Simulation summary

r2SCAN+rVV10 run on C5H5Br2N (Pca21) finished: field gradient Vzz (N) = 2.69 ×10²¹ V/m², field gradient's asymmetry (N) = 0.20, quadrupole coupling size (N) = 1.33 MHz, highest NQR line (N) = 1.07 MHz